First-principles data

compound	symmetry	theory	result
K<sub>4</sub>VP<sub>2</sub>S<sub>9</sub>	Pna2<sub>1</sub>, #33	r²SCAN+rVV10	NN P–S separation 2.00 Å; NN V–S separation 2.11 Å; NN K–S separation 3.11 Å
PrOBr	P4/nmm, #129	DFT-r2SCAN	11 component of the elastic stiffness tensor in Voigt notation 136 GPa; 12 component of the elastic stiffness tensor in Voigt notation 43.4 GPa; 13 component of the elastic stiffness tensor in Voigt notation 32.2 GPa; 33 component of the elastic stiffness tensor in Voigt notation 16.9 GPa; 44 component of the elastic stiffness tensor in Voigt notation 30.7 GPa; 66 component of the elastic stiffness tensor in Voigt notation 53.6 GPa